Simulation summary

Ba3Au2Al4 in C2/m | r2SCAN | energy above hull 80 meV/atom | cohesive energy 3.52 eV/atom | states at Fermi level 0.62 per eV per atom | unenhanced Sommerfeld coefficient 13.14 mJ/(mol K²) | density 5.85 g/cm³ | formation energy with spin-orbit coupling -0.503 eV/atom
orthorhombic U2PaO6 in Immm, No. 71 | r2SCAN+U | energy above hull 2 meV/atom | states at Fermi level 0.26 per eV per atom | unenhanced Sommerfeld coefficient 5.40 mJ/(mol K²) | density 10.8 g/cm³ | states at Fermi level with spin-orbit coupling 0.45 per eV per atom
tetragonal AgPt4Pd in P4/mmm, No. 123 | r2SCAN | energy above hull 43 meV/atom | cohesive energy 4.95 eV/atom | states at Fermi level 1.32 per eV per atom | unenhanced Sommerfeld coefficient 18.60 mJ/(mol K²) | density 17.75 g/cm³ | formation energy with spin-orbit coupling -0.006 eV/atom
Sn2AsSe in I41/amd | r2SCAN+rVV10 | energy above hull 49 meV/atom | cohesive energy 3.41 eV/atom | states at Fermi level 0.35 per eV per atom | unenhanced Sommerfeld coefficient 3.28 mJ/(mol K²) | density 6.49 g/cm³ | formation energy with spin-orbit coupling -0.230 eV/atom
triclinic OsBi2O6 in P-1, No. 2 | r2SCAN | energy above hull 0.0 meV/atom | cohesive energy 4.54 eV/atom | states at Fermi level 0.23 per eV per atom | unenhanced Sommerfeld coefficient 4.77 mJ/(mol K²) | density 9.96 g/cm³ | formation energy with spin-orbit coupling -1.139 eV/atom
Ni5Ir in Cm | r2SCAN | energy above hull 57 meV/atom | cohesive energy 5.01 eV/atom | states at Fermi level 1.36 per eV per atom | unenhanced Sommerfeld coefficient 19.20 mJ/(mol K²) | density 11.88 g/cm³ | formation energy with spin-orbit coupling 0.044 eV/atom
tetragonal Ir4BaB4 in P4_2/n, No. 86 | r2SCAN | energy above hull 39 meV/atom | cohesive energy 6.59 eV/atom | states at Fermi level 0.48 per eV per atom | unenhanced Sommerfeld coefficient 10.08 mJ/(mol K²) | density 13.03 g/cm³ | formation energy with spin-orbit coupling -0.433 eV/atom
orthorhombic Ti2MnCaN4 in Cmcm, No. 63 | r2SCAN | energy above hull 107 meV/atom | cohesive energy 5.58 eV/atom | states at Fermi level 0.35 per eV per atom | unenhanced Sommerfeld coefficient 6.56 mJ/(mol K²) | density 4.67 g/cm³